DFT results

Crystal	Symmetry	Functional	Imaginary part of the interband dielectric function at 3 eV	Imaginary part of the interband dielectric function at 5 eV
Ni₂Ru₂Rh	No. 12	r²SCAN	19	5.4